DFT (r2SCAN) predicts that the 99Ru Mössbauer spectrum of RuCoFe$_2$Sb$_8$ [P2/m] has a Ru isomer shift relative to Ru metal of -0.55 mm/s, an electric quadrupole interaction parameter eQV_zz for ruthenium of 1.09 mm/s, a main component V$_{zz}$ of the EFG tensor at Ru of 14.1 ×10²¹ V/m² and a η of the EFG at Ru of 0.70.

DFT (r2SCAN) gives the 99Ru Mössbauer spectrum of cubic perovskite BaRuO3 [Pm-3m] a Ru isomer shift relative to Ru metal of -0.41 mm/s.